Computed values

MgHgCd$_{2}$S$_{4}$ (space group I$\bar{4}$2m, tetragonal), at a temperature of 300 K / r²SCAN+rVV10 / cubic anharmonicity of the forces at classical thermal amplitudes as a percentage of the harmonic term: 24 / % of heat-carrying phonon scattering from 4ph processes: 34 / percentage of κ$_{lat}$ carried by phonon coherences: 5
LaNiBi (space group F$\bar{4}$3m, cubic), at a temperature of 300 K / DFT (r2SCAN) / cubic anharmonicity of the forces at classical thermal amplitudes as a percentage of the harmonic term: 16 / % of heat-carrying phonon scattering from 4ph processes: 22 / percentage of κ$_{lat}$ carried by phonon coherences: 3
Sr$_{2}$MgPtO$_{6}$ (space group R$\bar{3}$, rhombohedral), at a temperature of 300 K / DFT (r2SCAN) / cubic anharmonicity of the forces at classical thermal amplitudes as a percentage of the harmonic term: 16 / % of heat-carrying phonon scattering from 4ph processes: 24 / percentage of κ$_{lat}$ carried by phonon coherences: 18
MgNi$_{2}$IrO$_{6}$ (space group R3, rhombohedral), at a temperature of 300 K / r²SCAN+U / cubic anharmonicity of the forces at classical thermal amplitudes as a percentage of the harmonic term: 15 / % of heat-carrying phonon scattering from 4ph processes: 3 / percentage of κ$_{lat}$ carried by phonon coherences: 2